Task: estimate the r2SCAN+rVV10 result for I-42d ZnSnP2(110) on Fd-3m Si(110) (remark: not checked against measurements).
Answer: valence offset (film less substrate) -0.20 eV and conduction offset (film less substrate) 0.34 eV

Task: estimate the DFT-HSE06 result for orthorhombic Nb-Pd compound NbPd<sub>2</sub> (#71).
Answer: density of states within about 0.2 eV of the Fermi level 0.482 states/eV per atom and mean Fermi velocity 6.770 10⁵ m/s